| compound | space group | method | net magnetic moment [μB/atom] |
|---|---|---|---|
| TiVGe | P-62m | DFT (r2SCAN) | 0.48 |